Computed values

r2SCAN+rVV10 run on monoclinic RbPO₃ (P2₁/c, monoclinic) finished: net moment = 0.00 μB per formula unit